ZnAs (space group Pbca, #61); DFT-r2SCAN; unit cell volume (16 atoms) 310.9 Å³
AcPdAu (space group P6_3/mmc, #194); DFT-r2SCAN; unit cell volume (6 atoms) 152.2 Å³
Zn2Si2P3Sb (space group C2, #5); DFT-PBEsol; unit cell volume 329.0 Å³; number of atoms in the cell 16
RaTe (space group Fm-3m, #225); DFT-PBEsol; unit cell volume (Z = 4) 364.4 Å³
MgCd2BeTe4 (space group Cm, #8); MACE-MPA-0+D3(BJ) (machine-learned potential); unit cell volume (16 atoms) 495.7 Å³; volume per atom 30.98 Å³
Sr2TiSnO6 (space group P4/mmm, #123); MACE-MPA-0 (machine-learned potential); unit cell volume 130.1 Å³; number of formula units Z 1
As4Te2S4 (space group I4_1/amd, #141); r2SCAN+rVV10; unit cell volume 1478 Å³; number of formula units Z 4; volume per atom 36.96 Å³
Ge2ZrTiO8 (space group Imm2, #44); MACE-MPA-0 (machine-learned potential); unit cell volume (24 atoms) 261.3 Å³
Fe3Te4 (space group R-3, #148); DFT-r2SCAN; unit cell volume (hexagonal axes) 980.7 Å³; number of formula units Z 6; volume per atom 23.35 Å³
Sc2Ti2N3 (space group R-3m); DFT-r2SCAN; unit cell volume (hexagonal axes) 248.0 Å³; number of atoms in the cell 21
TbScBr3 (space group Pbam, #55); r2SCAN+rVV10; unit cell volume (20 atoms) 637.0 Å³
Cs2NiF5 (space group P4/mmm, #123); DFT-PBEsol; unit cell volume (8 atoms) 163.0 Å³